At the DFT-r2SCAN level, Ba3Np2O7 in I4/mmm shows a rigidity modulus of 49 GPa and an elastic modulus of 128 GPa.